First-principles data

r²SCAN run on Ta5SnSi2 (tantalum tin silicide) (space group I4/mcm, #140) finished: cell volume = 539.8 Å³, number of atoms in the cell = 32, volume per atom = 16.87 Å³